compound & symmetry & case & method & remark & result \\
\hline
yttrium iron oxide YFe$_{2}$O$_{4}$ & P$\bar{1}$, triclinic & - & r2SCAN+U & - & elastic constant (C11) 234 GPa; elastic constant (C12) 123 GPa; elastic constant (C13) 124 GPa; elastic constant (C22) 242 GPa; elastic constant (C23) 120 GPa; elastic constant (C33) 211 GPa \\
rhombohedral Sb (0001) deposited on rhombohedral LaAlO$_{3}$ (01$\bar{1}$2) & - & - & r2SCAN+rVV10 & - & shortest distance across 1.99 Å \\
AuSi2 & Pbca & +3% shear strain between [100] and [001] & r²SCAN & - & energy relative to the unstrained cell 2.764 meV/atom; shear stress 1.687 GPa \\
NiS$_{6}$F$_{2}$ & C2/m, monoclinic & - & HLE16 & - & calculated smallest direct gap 0.918 eV \\
KNa$_{2}$BO$_{3}$ & Pmmn, orthorhombic & beryllium at the boron position (BeB) & r2SCAN with HSE06 band edges & further charges may be stable & transition level above valence band (0/-1) 2.38 eV; transition level below conduction band (0/-1) 2.30 eV \\
Cu$_{2}$SBr$_{2}$ & C2/m, monoclinic & - & r²SCAN & - & absorption of a small sphere in water (400 to 700 nm) 7.3 μm²/μm³; absorption of a small sphere in water (700 to 1350 nm) 16 μm²/μm³ \\
Na$_{2}$CdHfSe$_{2}$Te$_{2}$ & Fmm2, orthorhombic & - & HSE06 & - & calculated smallest direct gap 1.950 eV \\
AgIn3Sb2Se2 & P-4m2 & - & SG4 & - & volume 30.8 Å³ per atom \\